Computed values

[GGA-PBE] cubic titanium carbide: volume of the conventional unit cell = 81.69 Å³, number of atoms in the cell = 8